r2SCAN+rVV10 run on Mg2MnSe3 (space group Imm2, No. 44) finished: mean on site force constant (Mg) = 99 N/m, mean on site force constant (Mn) = 104 N/m, mean on site force constant (Se) = 115 N/m
r²SCAN run on Ti6NbZn5 (space group Cmmm, No. 65) finished: mean Bader charge (Ti) = 1.07 e, mean Bader charge (Nb) = -0.85 e, mean Bader charge (Zn) = -1.12 e
r²SCAN run on C-doped Ni at 650 K finished: free energy of segregation to grain boundaries = -0.683 eV, segregation energy at the deepest site = -0.882 eV, volume added per dissolved atom = 7.17 Å³
HSE run on SrMg3O4 (space group Pm-3m, No. 221) finished: computed band gap = 3.78 eV
HSE run on CrIr2Rh (space group I-4m2, No. 119) finished: density of states within about 0.4 eV of the Fermi level = 0.631 states/eV per atom, spin polarisation near the Fermi level = 20.00 %, largest spin moment on one atom = 3.198 μB
HSE06+D3(BJ) run on ZrSnPtS6 (space group P3m1) finished: computed smallest direct gap = 1.871 eV, shear modulus (Hill average) = 34.62 GPa, Young's modulus (Hill average) = 84.69 GPa, elastic constant C11 = 176.2 GPa, elastic constant C12 = 43.28 GPa, elastic constant C13 = 19.76 GPa
BLYP run on WMo3 (space group Fm-3m), Fe substituting for Mo (next to 4 Mo and 4 W), 4.17% Fe (remark: doubtful: the moment doesn't fit the electron count, so bands are partly filled on this k-mesh) finished: net spin moment of the cell = 2.631 μB, largest spin moment on one atom = 2.367 μB
r²SCAN run on Ag2CdSiS4 (space group Pmn2_1, No. 31), neutral missing Si atom (VSi), Si-rich regime finished: change of net moment = 0.0 μB